r²SCAN+rVV10 predicts that Y4N2S3 (#12) has a calculated density of 4.21 g/cm³, a ΔE vs. competing phases of -8 meV atom⁻¹ and a cohesive energy of 6.29 eV/atom.
DFT-r2SCAN predicts that the lanthanum copper platinum oxide La2CuPtO6 (#11) has a calculated density of 8.36 g/cm³, a ΔE vs. competing phases of -11 meV atom⁻¹ and a cohesive energy of 5.72 eV/atom.
r²SCAN+D4 gives AgRh(CO3)2 (P-3c1) a calculated density of 4.82 g/cm³ and a ΔE vs. competing phases of 62 meV atom⁻¹.
DFT-r2SCAN gives the yttrium ruthenium silicide Y2Ru3Si (#194) a calculated density of 8.09 g/cm³, a ΔE vs. competing phases of 81 meV atom⁻¹, a cohesive energy of 5.82 eV/atom and a DOS at E_F of 0.62 per eV per atom.
r²SCAN+rVV10 gives the cesium mercury selenide Cs2Hg3Se4 (#72) a calculated density of 6.81 g/cm³, a ΔE vs. competing phases of -36 meV atom⁻¹ and a cohesive energy of 2.38 eV/atom. Experiment gives it a density of 6.83 g/cm³ (orthorhombic, X-ray density).
DFT-r2SCAN gives MnBr3 (C2/m) a calculated density of 4.16 g/cm³, a ΔE vs. competing phases of -27 meV atom⁻¹ and a cohesive energy of 2.76 eV/atom.
DFT-r2SCAN gives cubic SrF2 (Fm-3m) a calculated density of 4.30 g/cm³, a ΔE vs. competing phases of -872 meV atom⁻¹ and a cohesive energy of 5.42 eV/atom. When it is measured, the density is 4.24 g/cm³ (theoretical full density) and the cohesive energy is 368.3 kcal/mol, or 5.324 eV per atom.
DFT-r2SCAN predicts that the sodium magnesium cadmium phosphide Na3Mg2Cd4P5 (#166) has a calculated density of 3.83 g/cm³, a ΔE vs. competing phases of 30 meV atom⁻¹ and a cohesive energy of 2.47 eV/atom.
r²SCAN+U+rVV10 predicts that RbFeCl4 (P21/m) has a calculated density of 2.72 g/cm³.
DFT-r2SCAN predicts that the sodium gallium sulfide Na3GaS3 (#14) has a calculated density of 2.49 g/cm³, a ΔE vs. competing phases of -2 meV atom⁻¹ and a cohesive energy of 3.36 eV/atom.
r²SCAN+U predicts that NaFe5O8 (Pmna) has a calculated density of 4.74 g/cm³ and a ΔE vs. competing phases of 13 meV atom⁻¹.
DFT-r2SCAN gives intermetallic Li2SrSn (#225) a calculated density of 3.97 g/cm³, a ΔE vs. competing phases of -30 meV atom⁻¹, a cohesive energy of 2.60 eV/atom and a DOS at E_F of 0.04 per eV per atom.
DFT-PBE gives intermetallic Cs2Pt (#225) a calculated density of 5.48 g/cm³, a ΔE vs. competing phases of -44 meV atom⁻¹ and a cohesive energy of 2.37 eV/atom.
DFT-r2SCAN predicts that intermetallic Lu2Ru2Rh15 (#166) has a calculated density of 11.86 g/cm³, a ΔE vs. competing phases of 146 meV atom⁻¹, a cohesive energy of 5.52 eV/atom and a DOS at E_F of 1.10 per eV per atom.
r²SCAN+rVV10 gives Y2CoTe6 (Amm2) a calculated density of 6.72 g/cm³, a ΔE vs. competing phases of 179 meV atom⁻¹, a cohesive energy of 4.02 eV/atom and a DOS at E_F of 0.29 per eV per atom.
DFT-r2SCAN gives intermetallic ZrMo3 (#223) a calculated density of 9.07 g/cm³, a ΔE vs. competing phases of 354 meV atom⁻¹, a cohesive energy of 5.39 eV/atom and a DOS at E_F of 1.01 per eV per atom.
DFT-r2SCAN predicts that rock-salt YSb (Fm-3m) has a calculated density of 5.85 g/cm³, a ΔE vs. competing phases of -307 meV atom⁻¹, a cohesive energy of 4.73 eV/atom and a DOS at E_F of 0.108 per eV per atom. Measurements on it find a density of 5.97 g/cm³ (298 K) and a cohesive energy of 911 kJ/mol (heats of formation).
DFT-r2SCAN gives NaSc(CO3)2 (#148) (no spin) a calculated density of 2.83 g/cm³ and a cohesive energy of 5.98 eV/atom.
DFT-PBEsol predicts that Ge4Ir6As4S9 (#36) has a calculated density of 8.73 g/cm³.
DFT-r2SCAN gives Na2Li4Br3Cl3 (P1) a calculated density of 2.33 g/cm³, a ΔE vs. competing phases of 32 meV atom⁻¹ and a cohesive energy of 3.26 eV/atom.
DFT-r2SCAN gives CuScSe2 (P3m1) a calculated density of 5.29 g/cm³, a ΔE vs. competing phases of 12 meV atom⁻¹ and a cohesive energy of 4.53 eV/atom. Experimentally, CuScSe2 (trigonal, P-3) has a density of 5.39 g/cm³ (X-ray).
DFT-r2SCAN gives intermetallic LiTi2Cu4In (#166) a calculated density of 6.97 g/cm³, a cohesive energy of 3.69 eV/atom and a DOS at E_F of 0.50 per eV per atom.
DFT-r2SCAN gives the lithium strontium copper phosphide LiSrCu2P2 (#164) a calculated density of 4.77 g/cm³, a ΔE vs. competing phases of 13 meV atom⁻¹, a cohesive energy of 3.71 eV/atom and a DOS at E_F of 0.42 per eV per atom.
DFT-r2SCAN predicts that Mo7B2C3 (#12) has a calculated density of 8.84 g/cm³, a ΔE vs. competing phases of 54 meV atom⁻¹, a cohesive energy of 6.43 eV/atom and a DOS at E_F of 0.48 per eV per atom.